Formula & Space group & Theory & Result \\
\hline
RbF & Amm2 & r²SCAN+rVV10 & conventional cell volume (Z = 16) 631.4 Å³ \\
Ca2Cu3Si5 & Ibam & DFT (r2SCAN) & volume of the conventional unit cell (Z = 4) 645.2 Å³ \\